## YPd₂Cu₂Ag (space group Imm2)
DFT (r2SCAN) results
unit cell volume (12 atoms): 193.9 Å³

## La2Zn3 (space group P-3m1)
DFT (r2SCAN) results
cell volume: 116.9 Å³
number of formula units Z: 1
volume per atom: 23.37 Å³

## La3Ti2N3O4 (space group I-4m2)
SevenNet-0 (machine-learned potential) results
unit cell volume (Z = 2): 324.0 Å³
volume per atom: 13.50 Å³

## LiZr₂N₃ (space group P3̄m1)
r2SCANh results
volume of the unit cell (Z = 1): 70.92 Å³
volume per atom: 11.82 Å³

## Pb₂HgSnTeSe₃ (space group Pm)
DFT (r2SCAN) results
unit cell volume (8 atoms): 234.6 Å³

## TaIrO₄ (space group Pmn2₁)
DFT (PBEsol) results
unit cell volume: 135.0 Å³
number of formula units Z: 2
volume per atom: 11.25 Å³

## PrRhSi2 (space group Cmcm)
DFT (r2SCAN) results
cell volume V (Z = 4): 301.9 Å³

## Li₂LaTa₂O₇ (space group I4/mmm)
DFT (r2SCAN) results
volume of the unit cell: 287.5 Å³
number of atoms in the cell: 24